First-principles data

Within r2SCAN meta-GGA, Na4LiF5 (C2/m) is found to have a volume of the conventional unit cell of 226.4 Å³ and a number of formula units Z of 2.
Within DFT (PBEsol), In5P4As (I-4) is found to have a volume of the conventional unit cell of 518.3 Å³, a number of formula units Z of 2 and a volume per atom of 25.91 Å³.
TaO2 (P21/c) was studied in r2SCAN meta-GGA, where its volume of the conventional unit cell (12 atoms) equals 140.0 Å³.
In3Ga2AlN6 (Cm) was studied in r²SCAN+D3(BJ), where its volume of the conventional unit cell equals 314.1 Å³ and its number of formula units Z equals 2.